Simulation summary

r2SCAN+U gives the indium vanadium fluoride In2VF6 (P21/c) an absolute value of the nuclear quadrupole coupling constant of vanadium of 9.97 MHz and a highest NQR transition frequency for V of 2.13 MHz.
r2SCAN+rVV10 predicts that the rubidium sodium neptunium chloride RbNaNpCl5 (C2/c) has a μ_Np of 3.68 Bohr magnetons.
r2SCAN gives S2Sc3Si (Immm) a plasma frequency of 4.2 eV, a root mean square electron velocity on the Fermi surface of 0.66 ×10⁶ m/s, a logarithmic moment ω_ln of the Eliashberg function of 27 meV, a coupling-weighted RMS phonon energy of 30 meV, an EPC constant λ × second moment of the phonon energy ⟨ω²⟩ of 210 meV² and a λ-weighted median phonon energy of 27 meV.
MS-B86bl predicts that SSe3Sr4 (R-3m) (remark: doubtful: it includes the strain energy of another functional's geometry) has an enthalpy of formation of -2.10 eV per atom.
HSE06 gives the copper molybdenum oxide Cu6MoO8 (Pm-3) a calculated minimum direct energy gap of 2.76 eV.
r2SCAN+rVV10 gives Ag4Hg3Sn2Se9 (P1) a m_e* (27° from a*) of 0.14 m_0, an electron effective mass at 14° from the b axis of 0.15 m_0 and a m_e* (9° from [11−1]) of 0.20 m_0.
r2SCAN with spin–orbit coupling gives the Co-Ni-Pt compound CoNiPt4 (P4/mmm) a MCA constant of -4.92 MJ/m³, an E_MAE of -1.3 meV per magnetic atom and a spin magnetization μ₀M of 0.62 T.
WC gives Ti3Ni3GeSi2 (Imm2) (remark: doubtful: it includes the strain energy of another functional's geometry) an enthalpy of formation of -0.78 eV per atom.
r2SCAN predicts that neptunium dodecaboride (Fm-3m) has a density of states at the Fermi level with spin-orbit coupling of 0.24 per eV per atom.
r2SCAN+rVV10 predicts that C16H13ClFN3O2S (P-1) has a cell volume per atom of 10.3 Å3/atom.
r2SCAN predicts that the calcium chromium carbide CaCr4C4 (I4/m) has an absolute value of the nuclear quadrupole coupling constant of chromium of 4.13 MHz, a highest NQR transition frequency for Cr of 2.07 MHz, a zz component of the C electric-field-gradient tensor in its principal axis system of 1.72 ×10²¹ V/m² and a quadrupole asymmetry parameter for carbon of 0.45.
r2SCAN gives the V-Pt-Al compound VPt2Al3 (R-3m) a cell volume per atom of 15.3 Å3/atom.
r2SCAN+rVV10 shifted to the HSE06 gap predicts that ClLuTe (Pmmn) has a calculated offset of the absorption onset above the band gap of 1.10 eV, an optical absorption edge at 10 μm⁻¹ (direct transitions only) of 3.20 eV, a direct optical absorption coefficient α at λ = 589 nm of 0.00 per μm and an ideal solar cell efficiency for a 0.5 μm thick absorber with direct absorption only of 3.7 %.
r2SCAN+rVV10 gives the magnesium platinum selenide MgPtSe2 (Immm) a zz component of the Mg electric-field-gradient tensor in its principal axis system of -1.69 ×10²¹ V/m², a quadrupole asymmetry parameter for magnesium of 0.44, an absolute value of the nuclear quadrupole coupling constant of magnesium of 8.13 MHz, a highest NQR transition frequency for Mg of 2.36 MHz, a zz component of the Se electric-field-gradient tensor in its principal axis system of -21.4 ×10²¹ V/m² and a quadrupole asymmetry parameter for selenium of 0.53.
r2SCAN gives Sc2Pd2Au (C2/c) an intensity reflection coefficient at 450 nm of 41 %, an intensity reflection coefficient at 550 nm of 47 %, an intensity reflection coefficient at 633 nm of 49 % and an intensity reflection coefficient at 650 nm of 50 %.
r2SCAN+rVV10 predicts that Au(111)/HfSiO4(101) (remark: this method failed a lab check: a work of adhesion's change between two substrates) has an ideal work of separation of 0.94 J m-2, a work of adhesion (limited to the metal's work of cohesion) of 0.94 J m-2 and a wetting angle θ of 104 degrees.
r2SCAN+rVV10 predicts that the potassium gallium selenide KGaSe2 (C2/c) has a magnetic moment of 0.00 μB/atom.
r2SCAN predicts that the Zr-Mn-Cu compound Zr6MnCu (I4/mmm) has an absolute value of the nuclear quadrupole coupling constant of copper of 10.9 MHz and a highest NQR transition frequency for Cu of 5.47 MHz.
r2SCAN with spin–orbit coupling gives electrons in C14H26N2O12Zn (P-1) (remark: The electrons are so heavy that they may hop rather than move in bands, which the calculation assumes) a thermopower S with 1e+18 carriers/cm³ at 600 K of -731 μV K⁻¹, a thermopower S with 1e+19 carriers/cm³ at 600 K of -532 μV K⁻¹, a thermopower S with 1e+20 carriers/cm³ at 600 K of -333 μV K⁻¹ and a thermopower S with 1e+21 carriers/cm³ at 600 K of -119 μV K⁻¹.
r2SCAN gives the Ta-Fe-Ru-Pt compound TaFeRuPt (Pmmm) a zz component of the Ru electric-field-gradient tensor in its principal axis system of -4.94 ×10²¹ V/m², a quadrupole asymmetry parameter for ruthenium of 0.95, an absolute value of the nuclear quadrupole coupling constant of ruthenium of 55.0 MHz and a highest NQR transition frequency for Ru of 14.7 MHz.
PBEsol gives the Ni-Ga compound NiGa2 (Fm-3m) a magnetic moment of 0.00 μB/atom.
r2SCAN+rVV10 gives I4/m Ti5Te4(110) on P-1 HfZrO4(001) [baddeleyite (001)] a shortest interatomic distance across the interface of 1.99 Å and an interfacial dipole energy of 0.00 eV.
r2SCAN+rVV10 gives the sodium bismuth scandium telluride Na3Bi2ScTe6 (C2/m) an occupied Te 5s band center relative to the valence band maximum of -10.29 eV, an electron occupation of the 5p subshell per tellurium atom of 4.7 and an occupied Te 5p band center relative to the valence band maximum of -1.81 eV.
r2SCAN+rVV10 predicts that C10H9NO5S (P-1) has an electron occupation of the 2p subshell per nitrogen atom of 3.7, an occupied N 2p band center relative to the valence band maximum of -5.06 eV, an electron occupation of the 3p subshell per sulfur atom of 1.7 and an occupied S 3p band center relative to the valence band maximum of -7.11 eV.
PBEsol predicts that HgMg2SeTe2 (Cm) (fixed Cd2HgSeTe2 cell) has a lowest zone-center optical phonon frequency (negative if imaginary) of 34.19 cm^-1.
r2SCAN gives the La-Ru compound La3Ru (Cmcm) a Drude plasma frequency of 2.66 eV, a Fermi velocity v_F (rms) of 2.67 ×10⁵ m/s, a product of electrical resistivity ρ and carrier mean free path λ of 20.1 ×10⁻¹⁶ Ω m², an ω_p,min of 2.32 eV, a maximum plasma frequency of 3.01 eV and a ρλ product along the best axis of 17.1 ×10⁻¹⁶ Ω m².
PBEsol+U gives copper(II) molybdate-III (P-1) an optical permittivity ε_opt of 6.60, an ionic contribution to the dielectric constant of 10.5, a refr. index of 2.57, a birefringence δ of 0.448, an optical reflectivity at photon energies below E_g of 0.193 and an electronic polarizability of 10.4 Å³ per formula unit.
RS-DDH predicts that BiO2SY (P3m1) has a calculated E_g (direct) of 3.798 eV.
HSE12 gives Ag2CdGeSe2Te2 (C2) (+1.5% (100) biaxial strain) a calculated energy gap of 0.96 eV.
r2SCAN gives Ca3Mg2Zn9 (Immm) an electron occupation of the 3d subshell per zinc atom of 10 and a centroid of the occupied Zn 3d PDOS (E_F = 0) of -7.43 eV.
r2SCAN+rVV10 shifted to the HSE06 gap predicts that the cesium lithium mercury bromide CsLiHg2Br6 (R-3) has a static refractive index n(0) of 1.89, an optical permittivity ε_opt of 3.55, a n(589 nm) of 1.96, a long-wavelength birefringence of 0.041, an optical anisotropy Δn (589 nm) of 0.057 and a V_d of 16.
r2SCAN predicts that In2Ga2AsP2Sb (P2) (+2% biaxial strain in the (100) plane, other dimensions held) has a lowest zone-center optical phonon frequency (negative if imaginary) of 60.67 cm^-1.